DFT results

La2Rh4ZnAs3 (P-4m2) was studied in r2SCAN meta-GGA, where its number of electrons in occupied 3d states per Zn atom equals 9.9, its centroid of the occupied Zn 3d PDOS (E$_{F}$ = 0) equals -7.62 eV, its number of electrons in occupied 4s states per As atom equals 1.5, its centroid of the occupied As 4s PDOS (E$_{F}$ = 0) equals -12.03 eV, its number of electrons in occupied 4p states per As atom equals 3.5 and its centroid of the occupied As 4p PDOS (E$_{F}$ = 0) equals -4.31 eV.
orthorhombic BaLaCuSe$_{3}$ (Pnma) was studied in r2SCAN+rVV10, where its B equals 44.8 GPa.
Within r2SCAN meta-GGA, rhombohedral YCuAl$_{2}$ (R$\bar{3}$m) is found to have a color coordinate L* of 78, an a* value of -1, a CIELAB b* (+ yellow, − blue) of -1 and a CIELAB chroma C* of 1.
Within r2SCAN+SOC, holes in monoclinic In(TeO$_{3}$)Cl (P2$_{1}$/c) is found to have a thermoelectric power at 300 K and a carrier density of 1e+18 cm⁻³ of 696 μV/K, a thermoelectric power at 300 K and a carrier density of 1e+19 cm⁻³ of 498 μV/K, a thermoelectric power at 300 K and a carrier density of 1e+20 cm⁻³ of 301 μV/K and a thermoelectric power at 300 K and a carrier density of 1e+21 cm⁻³ of 111 μV/K.
Within r2SCAN meta-GGA, tetragonal ZrTa$_{2}$Nb$_{3}$ (P4/mmm) is found to have a plasma frequency of 6.33 eV, a Fermi velocity v$_{F}$ (rms) of 4.33 ×10⁵ m/s, a resistivity–mean free path product (ρλ) of 5.73 ×10⁻¹⁶ Ω m², a lowest Drude plasma frequency of 4.84 eV, a highest plasma frequency ω$_{p}$ in any direction of 6.96 eV and a ρλ product along the best axis of 4.77 ×10⁻¹⁶ Ω m².
Within DFT (PBEsol), tetragonal Zr$_{4}$CN (I$\bar{4}$m2) is found to have a lowest zone-centre optic mode frequency (negative when imaginary) of 163.9 cm-1, a phonon-limited basal-plane resistivity at 300 K of 26.44 μΩ·cm, a phonon-limited resistivity along the c axis at 300 K of 27.10 μΩ·cm, an electron-phonon coupling parameter of 0.320 and an electronic mean free path at T = 300 K of 5.721 nm.
Within r2SCAN meta-GGA, orthorhombic MgCo$_{5}$Zn$_{7}$ (Imm2) is found to have an electric field gradient (EFG) V$_{zz}$ at magnesium nuclei of 0.44 ×10²¹ V/m², a Mg-site field-gradient asymmetry parameter of 0.56, a modulus of the magnesium nuclear quadrupole coupling e²Qq/h of 2.10 MHz and a highest-frequency Mg NQR line of 0.597 MHz.
monoclinic YAlTe$_{2}$ (Pm) was studied in HSE06 hybrid DFT, where its clamped-ion dielectric permittivity ε(∞) equals 21.8, its index of refraction (n) equals 4.67, its birefringence magnitude equals 2.114, its reflectance R (hν < E$_{g}$) equals 0.419 and its electronic polarisability equals 22.1 Å³ per formula unit.
hexagonal Zr$_{4}$InC$_{2}$Sb (P$\bar{6}$m2) was studied in r2SCAN meta-GGA, where its free-carrier plasma energy without interband screening equals 4.13 eV, its minimum principal-axis bare plasma energy ħω_p,min equals 2.24 eV, its ħω of the lowest plasmon equals 16.15 eV, its plasmonic figure of merit −ε′/ε″ at 633 nm equals 0.12, its solar absorptance of an opaque sample equals 44 % and its VLT (10 nm film) equals 29 %.
Within HSE06 hybrid DFT, V$_\text{H}$ in orthorhombic Na$_{2}$CuH$_{3}$ (Cmce) (on the 8f position with (x, y, z) = (0, 0.16, 0.95)) (remark: further charges may be stable) is found to have a charge-state transition level (+/0) referenced to the VBM of 1.74 eV, a charge-state transition level (+/0) under the CBM of 1.91 eV, a charge-state transition level (0/-) referenced to the VBM of 2.55 eV and a charge-state transition level (0/-) under the CBM of 1.09 eV.
Within DFT (PBEsol), the (010) surface of InAuNiSn (C2/m) (10.3 Å film) is found to have a work function φ of 4.56 eV.
triclinic KTiHF$_{6}$ (P1) was studied in r2SCAN meta-GGA, where its energy separation between the two highest valence bands equals 0.25 eV.
triclinic BaV$_{8}$O$_{16}$ (P$\bar{1}$) was studied in r2SCAN meta-GGA, where its magnetic polarization J equals 0.41 T and its spin polarization at the Fermi level equals 100 %.
Within DFT (PBEsol), cubic Y$_{3}$GaC (Pm$\bar{3}$m) (remark: doubtful: differences from other cells or methods may come from unequal k-meshes, smearings or other settings; without LO-TO splitting) is found to have a top zone-centre optical mode of 326 cm-1.
BaPtH6 (R-3m) was studied in r2SCAN meta-GGA, where its conduction-band effective mass parallel to the ab plane equals 0.45 m_0 and its electron effective mass along [001] equals 0.50 m_0.
Within r2SCAN+rVV10, monoclinic BaBSe$_{3}$ (C2/m) is found to have a modulus of rigidity of 9.9 GPa, a Young's modulus E of 26.1 GPa, a Poisson's ratio of 0.32, a volumetric mass density of 4.46 g/cm^3, a B of 19.0 GPa and a universal anisotropy of 3.5.
triclinic Pd$_{3}$Ni$_{3}$CuAu$_{2}$In$_{3}$ (P$\bar{1}$) was studied in DFT-LDA (remark: doubtful: the average over energy may be far from the value at the Fermi level itself, and can even change the other way), where its density of states within about 0.4 eV of the Fermi energy equals 0.417 states/eV per atom.
orthorhombic Ca$_{2}$ZnO$_{3}$ (Immm) was studied in HSE06 hybrid DFT, where its computed energy band gap equals 4.43 eV.
Within r2SCAN meta-GGA, orthorhombic BaRhGa$_{2}$ (Pmmn) is found to have a real relative permittivity (n² − k²) at 633 nm of -1.6 and an imaginary part of the dielectric constant at a wavelength of 633 nm of 11.
Within HSE06 hybrid DFT, Si$_\text{P}$ in tetragonal MgP$_{2}$ (P4$_{3}$2$_{1}$2) (8b position, fractional coordinates 0.2, 0.72, 0.44) is found to have a charge-state transition level (+/0) referenced to the VBM of 0.38 eV, a charge-state transition level (+/0) under the CBM of 1.77 eV, a charge-state transition level (0/-) referenced to the VBM of 1.16 eV and a charge-state transition level (0/-) under the CBM of 1.00 eV.
Within r2SCAN meta-GGA, rhombohedral La$_{3}$YO$_{6}$ (R$\bar{3}$) (calculated at 600 K) is found to have a cubic anharmonicity of the forces at classical thermal amplitudes as a percentage of the harmonic term of 20, a 100 × τ$_{4ph}$⁻¹/τ$_{total}$⁻¹ for heat-carrying modes of 6 and a percentage of κ$_{lat}$ carried by phonon coherences of 15.
Within r2SCAN with HSE06 band edges, interstitial O in Sr2RhTaO6 (I4/m) (remark: further charges may be stable) is found to have a charge-state transition level (0/-) referenced to the VBM of 1.61 eV, a charge-state transition level (0/-) under the CBM of 1.41 eV, a charge-state transition level (-/2-) referenced to the VBM of 1.72 eV and a charge-state transition level (-/2-) under the CBM of 1.30 eV.
Within DFT-LDA, CdCl2-type NiCl$_{2}$ is found to have a static dielectric constant of 8.8.
The (110) face of orthorhombic Ba$_{2}$CuF$_{6}$ (Cmce) (F termination above Ba, from the bulk band edges) was studied in HSE06 hybrid DFT, where its surface ionisation energy equals 7.23 eV.